First-principles data

Q: What does r²SCAN give for MnGaPo2 (P21/m)?
A: The heat of formation is -0.27 eV/atom.

Task: estimate the r²SCAN result for niobium digermanide (I4/mmm).
Answer: heat of formation -0.24 eV/atom
Experimentally, NbGe2 (P6222) has a formation enthalpy of -20.8 kcal/mol (298 K).

Task: estimate the r2SCAN+U result for MnFe2TiO6 (R-3).
Answer: heat of formation -2.22 eV/atom

Task: estimate the LDA result for Fe3Ni2 (P4/mmm).
Answer: heat of formation 0.00 eV/atom

Task: estimate the r²SCAN result for HfTi2N3 (Immm).
Answer: heat of formation -1.90 eV/atom

Q: What does r²SCAN give for Rh3PtSn2 (Pmc21)?
A: The heat of formation is -0.39 eV/atom.

Task: estimate the r2SCAN+D3(BJ) result for Cd2Al2Se3Te2 (P-3m1).
Answer: heat of formation -0.68 eV/atom

Task: estimate the r2SCAN+U+rVV10 result for K3Tl3VBr8 (R-3m).
Answer: heat of formation -1.37 eV/atom

Task: estimate the r2SCAN+rVV10 result for Rb4InBr5 (I4).
Answer: heat of formation -1.72 eV/atom

Task: estimate the AM05 result for Ti4Mn (I4/m) (remark: doubtful: it includes the strain energy of another functional's geometry).
Answer: heat of formation -0.13 eV/atom

Q: What does r²SCAN give for Sc6MnCo5 (Immm)?
A: The heat of formation is -0.25 eV/atom.

Q: What does r²SCAN give for KAc(SeO3)2 (R-3)?
A: The heat of formation is -1.88 eV/atom.

Q: What does r2SCANh give for Pb7O4(BO3)Br3 (C2/c)?
A: The heat of formation is -1.46 eV/atom.

Task: estimate the AM05 result for FePdNi4 (P-3m1) (1/1 SL) (remark: doubtful: it includes the strain energy of another functional's geometry).
Answer: heat of formation 0.06 eV/atom

Task: estimate the r²SCAN result for CaMgPtGa (C2/m).
Answer: heat of formation -0.77 eV/atom

Q: What does MS1 give for CrCo6Sn (P4/mmm) (remark: doubtful)?
A: The heat of formation is 0.00 eV/atom.

Task: estimate the rev-vdW-DF2 result for TaMoRuPt (Ama2) (remark: doubtful: it includes the strain energy of another functional's geometry).
Answer: heat of formation -0.17 eV/atom

Task: estimate the r²SCAN result for Y3Cu2Ga (P4/mmm).
Answer: heat of formation -0.37 eV/atom

Q: What does HSE give for Sc5SiSe2S2 (C2/m)?
A: The heat of formation is -1.73 eV/atom.

Q: What does PET-OMat-S (machine-learned potential) give for Pt2PdNi4 (R3m)?
A: The heat of formation is 0.04 eV/atom.

Task: estimate the r2SCAN+SOC result for Ta4Ga2C (Pbam).
Answer: heat of formation -0.41 eV/atom

Task: estimate the r²SCAN result for Hf4AuGeN2 (P-6m2).
Answer: heat of formation -1.19 eV/atom

Task: estimate the GGA-PBEsol result for PbSnSeTe (P2/m).
Answer: heat of formation -0.40 eV/atom

Task: estimate the r²SCAN result for Pr2MnCoC2 (P42/mcm).
Answer: heat of formation -0.20 eV/atom